Calculated properties

Sr2NiNbO6 [#87] by r²SCAN+U → L* value 42, colour parameter a* 8, color parameter b* -7, C*ab 11